compound & symmetry & method & result \\
\hline
Sn2CdTe3 & Fmmm & HISS & volume of the conventional unit cell (Z = 4) 734.6 Å³ \\
Ta$_5$Sb$_3$As & #8 & PBEsol & volume of the conventional unit cell (18 atoms) 356.2 Å³; volume per atom 19.79 Å³ \\